Simulation summary

Within r2SCAN with HSE06 band edges, Pt2Si on c-BN(110) (remark: this method failed its lab check) is found to have an n-type Schottky barrier height of 3.17 eV and a p-type Schottky barrier height of 2.61 eV.
Within r2SCAN+rVV10 with HSE06 band edges, Sb(0001) on Ti-ended PbTiO3(100) (tetragonal perovskite structure) is found to have an n-type Schottky barrier height of 1.73 eV.
Within r2SCAN+rVV10 with HSE06 band edges, monolayer PtS2 on MoSi2(110) (remark: this method failed a lab check: a barrier's change between two contacts, against spectra) is found to have an n-type Schottky barrier height of 1.03 eV and a p-type Schottky barrier height of 1.62 eV.
Im-3m Ta(110) on R-3 ZnPtF6(01-12) was studied in r2SCAN+rVV10 with HSE06 band edges (remark: this method failed a lab check: a barrier's change between two metals on one substrate), where its n-type Schottky barrier height equals 0.663 eV and its p-type Schottky barrier height equals 3.60 eV.
Within r2SCAN+rVV10 with HSE06 band edges, P63/mmc Cr2AlC(0001) on F-43m GaP(111)B (remark: this method failed a lab check: a barrier's change between two metals on one substrate) is found to have an n-type Schottky barrier height of 1.09 eV and a p-type Schottky barrier height of 1.12 eV.
Within r2SCAN+rVV10 with HSE06 band edges, Pt(111)/ML SnSe (remark: the sheet didn't stay whole; this method failed a lab check: a barrier's change between two contacts, against spectra) is found to have an n-type Schottky barrier height of 0.84 eV and a p-type Schottky barrier height of 0.705 eV.
Within r2SCAN+rVV10 with HSE06 band edges, HfTe2/ML GaTe (remark: this method failed a lab check: a barrier's change between two contacts, against spectra) is found to have an n-type Schottky barrier height of 1.269 eV and a p-type Schottky barrier height of 0.854 eV.
Within r2SCAN+rVV10 with HSE06 band edges, Fd-3m LaPt2(111) on Fm-3m Ar(111) (remark: this method failed a lab check: a barrier's change between two metals on one substrate) is found to have an n-type Schottky barrier height of 2.73 eV and a p-type Schottky barrier height of 7.69 eV.
Within r2SCAN+rVV10 with HSE06 band edges, a cubic LuPd(100)/cubic CaO(100) Schottky contact (remark: this method failed a lab check: a barrier's change between two metals on one substrate) is found to have an n-type Schottky barrier height of 0.114 eV and a p-type Schottky barrier height of 5.20 eV.
Within r2SCAN with HSE06 band edges, ScPt3 deposited on CdTe(110) (remark: this method failed its lab check) is found to have an n-type Schottky barrier height of 0.15 eV and a p-type Schottky barrier height of 1.09 eV.
Within r2SCAN+rVV10 with HSE06 band edges, P6/mmm TiB2(10-12) on Pmn21 AgCd2GaS4(100) (remark: this method failed a lab check: a barrier's change between two metals on one substrate) is found to have an n-type Schottky barrier height of 0.29 eV and a p-type Schottky barrier height of 1.93 eV.
a CaF2-type NiSi2(110)/tetragonal CuBSe2(101) Schottky contact was studied in r2SCAN+rVV10 with HSE06 band edges (remark: this method failed a lab check: a barrier's change between two metals on one substrate), where its n-type Schottky barrier height equals 1.73 eV and its p-type Schottky barrier height equals 0.62 eV.